Computed values

Within DFT-LDA, a neutral Ca-on-Al antisite (site 1 of 5) in Ca2AgAl7 (P4mm) (40-atom cell) is found to have a density of states within about 0.4 eV of the Fermi level of 0.316 states/eV per atom.
SrPr11MgBr35 (Pm) was studied in r²SCAN+rVV10, where its volume equals 30 Å³/atom.
tetragonal MoNbAl2 (P4/mmm, No. 123) was studied in r2SCAN meta-GGA, where its density equals 6.338 g/cm³, its mean distance to the nearest neighbour equals 2.754 Å, its lattice constant a equals 3.895 Å, its lattice constant c equals 4.193 Å and its mean distance from the Mo site to its 12 nearest neighbours equals 2.826 Å.
Within r2SCAN meta-GGA, hexagonal Cs3B6H12Se4Br (P63mc, No. 186) is found to have an electrons per atom (filled shells, Br 4p) of 5.8 and a band centre from the valence band top (filled shells, Br 4p) of -0.63 eV.